Computed values

Ta16.5Al10Zr5.8O67.7 glass by r2SCAN+rVV10 (remark: a learned potential made the glass) -> Cahill-Pohl minimum thermal conductivity at 300 K 0.90 W/(m K), Cahill-Pohl minimum thermal conductivity at high temperature 0.99 W/(m K), longitudinal speed of sound 4.64 km/s, transverse speed of sound 2.57 km/s
MnCuSb2 (P-3m1) by r²SCAN -> electrons per atom (filled shells, Sb 5p) 3.7, band centre from the Fermi level (filled shells, Sb 5p) -3.32 eV
SC16 GaAs, ε_biax = +2.25% in the (111) plane, all other strains zero by CHGNet 0.3.0+D3(BJ) (machine-learned potential) -> lowest optical phonon at the zone centre (negative if imaginary) 42.85 cm⁻¹
monoclinic KAcSnS3 (P21/m, monoclinic) by r2SCAN+rVV10 -> nearest neighbours (Sn–S) 2.53 Å, nearest neighbours (Ac–S) 2.95 Å, nearest neighbours (K–S) 3.24 Å
monoclinic AlIn3P3Sb (Pm, monoclinic), uniaxial strain ∥ [100]: -2.4% by PET-MAD-S 1.6 (machine-learned potential) -> lowest optical phonon at the zone centre (negative if imaginary) 49.44 cm⁻¹
monoclinic Na2HfTe3 (C2/c, monoclinic) by G0W0 with spin-orbit coupling -> calculated band gap 1.7 eV
tetragonal Ag2CdSnTe4 (001) (I-42m, tetragonal), terminated by a half-occupied layer of Ag over 2 Te, from the bulk band edges by HSE06 -> surface electron affinity 4.5 eV
Mg4In7Ga (P-1) by r²SCAN -> colour CIELAB (L*) 95, colour CIELAB (a*) 0.00, colour CIELAB (b*) 0.00, colour CIELAB (C*) 1
triclinic KCuAuBr6 (P1, triclinic) by r2SCAN+rVV10 -> distance to the next valence band of its spin 0.17 eV
cubic Rb2NaAlCl6 (Fm-3m, cubic) by r2SCAN+rVV10 -> energy above hull 0.0 meV/atom, cohesive energy 3.59 eV/atom, density 2.86 g/cm³
orthorhombic SnP2N4 (Cmm2, orthorhombic) by r²SCAN -> elastic constant (C11) 185 GPa, elastic constant (C12) 17.3 GPa, elastic constant (C13) 33.4 GPa, elastic constant (C22) 195 GPa, elastic constant (C23) 47.2 GPa, elastic constant (C33) 144 GPa
hexagonal LaIrSn (P-62m, hexagonal) by r²SCAN -> states at the Fermi level per eV per atom of its element (La 5d) 0.74, states at the Fermi level per eV per atom of its element (La 4f) 0.10, states at the Fermi level per eV per atom of its element (Ir 5d) 0.49, states at the Fermi level per eV per atom of its element (Sn 5s) 0.028, states at the Fermi level per eV per atom of its element (Sn 5p) 0.56